Pd2PtAuZn (space group Cmcm) by HSE → unit-cell volume (Z = 4) 302.7 Å³